DFT results

## Ba2PdTiO6 in Fm-3m
r2SCAN results
splitting of the top two valence bands: 0.00 eV